First-principles data

Calculations on Li₇TaO₆ in R3, No. 146 with r2SCAN yield a volume of 9.2 Å³ per atom.
With r2SCAN, we obtain for Sr₃In(BO₃)₃ in R3̄, No. 148 a rms displacement along one axis at 298 K (Sr) of 0.085 Å, a rms displacement along one axis at 298 K (In) of 0.070 Å, a rms displacement along one axis at 298 K (B) of 0.077 Å and a rms displacement along one axis at 298 K (O) of 0.094 Å.
Calculations on Mg at the Al position in monoclinic GaAlO₃ in C2/m, No. 12 with r2SCAN with HSE06 band edges (remark: further charges may be stable) yield an emission width at 300 K (electron capture at charge 0) of 0.72 eV.
With r2SCAN+rVV10, we obtain for the 189Os Mössbauer spectrum of Sc₁₂Os₃Br₁₆ in P1̄, No. 2 a mean isomer shift against a source of ¹⁸⁹Ir of -1.81 mm/s.
With HISS, we obtain for NiWO4 in P2/c (remark: not the ground state) a calculated band gap of 4.51 eV. Measurements on it find a band gap of 2.97 eV (wolframite).
Calculations on a vacancy on the Zn sublattice in MgZnSe₂ in Pna2₁, No. 33 with r2SCAN+rVV10 with HSE06 band edges (remark: further charges may be stable) yield a zero phonon line (electron capture at charge -1) of 1.58 eV, a relaxation energy (electron capture at charge -1) of 0.47 eV, a mean phonon energy (electron capture at charge -1) of 27 meV, a lower bound on the Huang Rhys factor (electron capture at charge -1) of 17.6, a classical barrier to nonradiative capture (electron capture at charge -1) of 0.67 eV and an emission peak if radiative (electron capture at charge -1) of 1.12 eV.
Calculations on a film of cubic CdSe(110) on Mg₂PN₃(100) with r2SCAN+rVV10 yield a work of separation of 0.619 J/m², a shortest distance across of 2.27 Å and an interface dipole of 1.70 eV.
With r2SCAN, we obtain for Zr₄Fe₂N in Fd3̄m, No. 227 a chroma C* of 5, a lightness L* of 78.6, a redness a* of 0.00, a yellowness b* of 5, a least plasma energy over polarisations of 0.92 eV and a ratio of the second-greatest to the greatest of the three principal plasma energies of 0.76.
Calculations on Fe₄Ni₅ in Immm, No. 71 with r2SCAN yield a plasma frequency of 6.01 eV, a rms Fermi velocity of 4.81 ×10⁵ m/s, a resistivity times mean free path of 9.70 ×10⁻¹⁶ Ω m², a lowest plasma frequency of 5.96 eV, a highest plasma frequency of 6.08 eV and a resistivity times mean free path along best axis of 8.11 ×10⁻¹⁶ Ω m².
With HSE06, we obtain for WSe2 in P-6m2 a calculated layer band gap of 2.02 eV.
With r2SCAN+U, we obtain for alluaudite NaFe₃(PO₄)₃ an energy above hull of 36 meV/atom and a density of 3.72 g/cm³.
Calculations on TaOsSb in F4̄3m, No. 216 with r2SCAN yield a mean Bader charge (Ta) of 1.40 e, a mean Bader charge (Os) of -1.50 e and a mean Bader charge (Sb) of 0.10 e.